Simulation summary

formula	space group	functional	result
barium tetragermanate-type BaSi4O9	P321	r²SCAN	mean phonon frequency (Ba) 94 cm-1; mean phonon frequency (Si) 567 cm-1; mean phonon frequency (O) 549 cm-1
CuGaRhO4	P4_122	r²SCAN	mean phonon frequency 361 cm-1; Debye temperature of the mean phonon frequency 693 K; widest phonon gap 0 cm-1; zero point energy 67.1 meV/atom; isochoric specific heat at 298 K 0.442 J/(g K)
Li2CeP2	P-3m1	r²SCAN	mean phonon frequency (Li) 321 cm-1; mean phonon frequency (Ce) 125 cm-1; mean phonon frequency (P) 227 cm-1
Ce2Ac2O7	Fd-3m	r²SCAN	mean phonon frequency (Ce) 165 cm-1; mean phonon frequency (Ac) 98 cm-1; mean phonon frequency (O) 331 cm-1
SrCa5S6	C2/m	r²SCAN	mean phonon frequency (Sr) 133 cm-1; mean phonon frequency (Ca) 182 cm-1; mean phonon frequency (S) 213 cm-1
C8H8CoN4O2S2	P21/c	r²SCAN+rVV10	mean phonon frequency (Co) 177 cm-1; mean phonon frequency (C) 825 cm-1; mean phonon frequency (O) 482 cm-1; mean phonon frequency (N) 721 cm-1; mean phonon frequency (H) 1627 cm-1; mean phonon frequency (S) 234 cm-1
InAlP2	I-42d	r²SCAN	mean phonon frequency (In) 123 cm-1; mean phonon frequency (Al) 308 cm-1; mean phonon frequency (P) 298 cm-1
h-YMO	P6_3cm	r²SCAN+U	mean phonon frequency (Y) 198 cm-1; mean phonon frequency (Mn) 252 cm-1; mean phonon frequency (O) 428 cm-1
cervantite (diantimony tetroxide)	-	r²SCAN	mean phonon frequency (Sb) 197 cm-1; mean phonon frequency (O) 444 cm-1
La2Ni2Zn	Immm	r²SCAN	mean phonon frequency (La) 83 cm-1; mean phonon frequency (Ni) 106 cm-1; mean phonon frequency (Zn) 135 cm-1
Ta3Co5B2	P4/mbm	r²SCAN	mean phonon frequency (Ta) 143 cm-1; mean phonon frequency (Co) 224 cm-1; mean phonon frequency (B) 505 cm-1
K2Mn3S4	P2/c	r²SCAN	mean phonon frequency (K) 95 cm-1; mean phonon frequency (Mn) 175 cm-1; mean phonon frequency (S) 224 cm-1
Ba4Cu2O7	P2_1/c	r²SCAN	mean phonon frequency (Ba) 110 cm-1; mean phonon frequency (Cu) 255 cm-1; mean phonon frequency (O) 346 cm-1
BaPr2Sc2O7	P4_2/mnm	r²SCAN	mean phonon frequency (Ba) 100 cm-1; mean phonon frequency (Pr) 142 cm-1; mean phonon frequency (Sc) 305 cm-1; mean phonon frequency (O) 371 cm-1
Pd3Tl2S2	R-3m	r²SCAN	mean phonon frequency (Pd) 117 cm-1; mean phonon frequency (Tl) 63 cm-1; mean phonon frequency (S) 257 cm-1
TaRhGe	F-43m	r²SCAN	mean phonon frequency (Ta) 148 cm-1; mean phonon frequency (Rh) 200 cm-1; mean phonon frequency (Ge) 190 cm-1
monoclinic lithium sulphate	-	r²SCAN	mean phonon frequency (Li) 405 cm-1; mean phonon frequency (S) 691 cm-1; mean phonon frequency (O) 512 cm-1
Ag2HgSnSeS3	Cm	r²SCAN+rVV10	mean phonon frequency 150 cm-1; Debye temperature of the mean phonon frequency 289 K; widest phonon gap 50 cm-1; zero point energy 28.0 meV/atom; isochoric specific heat at 298 K 0.264 J/(g K)
Nd(HCO2)3	R3m	r²SCAN	mean phonon frequency (Nd) 139 cm-1; mean phonon frequency (H) 1664 cm-1; mean phonon frequency (C) 913 cm-1; mean phonon frequency (O) 483 cm-1
Cs2KVF6	R-3m	r²SCAN+U	mean phonon frequency (Cs) 61 cm-1; mean phonon frequency (K) 159 cm-1; mean phonon frequency (V) 324 cm-1; mean phonon frequency (F) 239 cm-1